DD-RSH-CAM predicts that Zn_{Se} in cubic Zn3BeSe4 [P-43m] has a (2−/−) CTL above the VBM of 3.41 eV and a (2−/−) CTL below the CBM of 0.19 eV. r2SCAN with spin–orbit coupling predicts that holes in PtP2O7 [P21/c] has a peak thermoelectric power factor per relaxation time at 300 K of 5.0 ×10¹⁰ W/(m K² s) and a peak thermoelectric power factor per relaxation time at 600 K of 5.5 ×10¹⁰ W/(m K² s). r2SCAN meta-GGA predicts that hexagonal Ir6Sn5B2 [P-62m] has a density of states at the Fermi level of 0.19 per eV per atom. r2SCAN meta-GGA gives Ca8Al3 [P-1] a Ca 3d PDOS at EF (states/eV/Ca atom) of 0.29 and an Al 3p PDOS at EF (states/eV/Al atom) of 0.18. r2SCAN+rVV10 gives triclinic C18H18GeSn [P-1] a CBM effective mass of 2.70 mₑ. PET-OMat-S (machine-learned potential) predicts that Cd4HgS3Te2 [R3m] has a lowest optical phonon frequency at Γ (imaginary shown as negative) of 19.45 cm^-1. r2SCAN with HSE06 band edges predicts that S vacancy in Ag2CdSiS4 [Pmn21] (site 2a at 0 0.39 0.87, in the growth that favours it most) has an E_f(q = +2, EF = E_VBM) of 0.74 eV, an E_f(q = +1, EF = E_VBM) of 1.81 eV, an E_f(q = 0, EF = E_VBM) of 1.78 eV, an E_f(q = -1, EF = E_VBM) of 3.60 eV and an E_f(q = -2, EF = E_VBM) of 5.72 eV. r2SCAN meta-GGA predicts that rhombohedral La2Mg5Zn12 [R-3m] has a real part of the relative permittivity at 633 nm of -14 and an imaginary part of the dielectric function at 633 nm of 32.